Calculated properties

formula; space group; method; calculated direct band gap [eV]
KCuH₂; #166; DFT-HSE06; 3.37